{"formula": "HgCr2O4", "sg": "Fd-3m", "xc": "r2SCAN+rVV10", "remark": "the magnetic order is undecided", "magnetic moment [μB/formula unit]": 6.00}
{"formula": "MnGeI4", "sg": "C2/m", "xc": "r2SCAN+rVV10", "magnetic moment [μB/formula unit]": 0.00}